DFT results

Task: estimate the r2SCAN result for Sc4S3 (Cmmm).
Answer: vibrational entropy (50 K) 9.8 J/(mol K), vibrational entropy (100 K) 44.8 J/(mol K), vibrational entropy (200 K) 121.1 J/(mol K), vibrational entropy (298 K) 179.2 J/(mol K), vibrational entropy (600 K) 294.0 J/(mol K) and vibrational entropy (1000 K) 381.5 J/(mol K)

Experimentally, TiRh (phase not stated) has a Sommerfeld coefficient of 4.92 mJ/(mol K²) (low-temperature specific heat) and a density of 8.31 g/cm³.
Task: estimate the r2SCAN result for tetragonal TiRh.
Answer: energy above hull 24 meV/atom, cohesive energy 5.85 eV/atom, states at Fermi level 1.12 per eV per atom, unenhanced Sommerfeld coefficient 5.28 mJ/(mol K²) and density 8.50 g/cm³

Task: estimate the r2SCAN result for rhombohedral chromium tin selenide (Cr4SnSe8) (R-3m).
Answer: isochoric heat capacity (50 K) 110 J/(mol K), isochoric heat capacity (100 K) 221 J/(mol K), isochoric heat capacity (200 K) 291 J/(mol K), isochoric heat capacity (298 K) 308 J/(mol K), isochoric heat capacity (600 K) 320 J/(mol K) and isochoric heat capacity (1000 K) 322 J/(mol K)

Task: estimate the r2SCAN result for orthorhombic Mg-Cu-Al compound Mg2Cu2Al (Immm).
Answer: energy above hull 64 meV/atom, cohesive energy 3.11 eV/atom, states at Fermi level 0.29 per eV per atom, unenhanced Sommerfeld coefficient 3.45 mJ/(mol K²) and density 4.16 g/cm³